DFT results

GFN1-xTB (tight binding) gives AlB3As4 (R3m) a cell volume V (hexagonal axes, Z = 3) of 360.5 Å³.
r²SCAN+SOC gives Hg$_{3}$CdF$_{8}$ (Pm) a cell volume V of 152.5 Å³ and a number of atoms in the cell of 12.
r²SCAN predicts that Ir$_{2}$Nb$_{5}$Ta$_{5}$ (C2/m) has a cell volume V of 414.0 Å³ and a number of formula units Z of 2.
r²SCAN+rVV10 predicts that Sc6RhTe2 (P-62m) has a cell volume V of 196.1 Å³ and a number of formula units Z of 1.
LDA predicts that GeBi$_{2}$Sb$_{2}$Se$_{7}$ (P3m1) has a cell volume V (12 atoms) of 302.6 Å³.
r²SCAN+rVV10 gives AcTeF (P4/nmm) a cell volume V (Z = 2) of 153.2 Å³ and a volume per atom of 25.53 Å³.
PBE gives FeSb$_{2}$ (Pnnm) a cell volume V of 123.9 Å³, a number of formula units Z of 2 and a volume per atom of 20.65 Å³.
r²SCAN gives RhBa$_{3}$LiO$_{6}$ (C2/c) a cell volume V (Z = 4) of 678.0 Å³.